Calculated properties

crystal	space group	functional	formation energy relative to the convex hull [meV per atom]	cohesion energy [eV per atom]	ρ [g/cc]
BaSrYNbO6	F-43m	r2SCAN	38	6.50	5.63